First-principles data

Within r2SCAN+rVV10 with HSE06 band edges, Cs on Tb's site in Cs3Tb2DyS6 (space group C2/m) (in the growth that favours it most) (remark: further charges may be stable) is found to have a defect formation energy of the -1 charge state for E_F at the valence band edge of 4.09 eV and a defect formation energy of the -2 charge state for E_F at the valence band edge of 5.25 eV.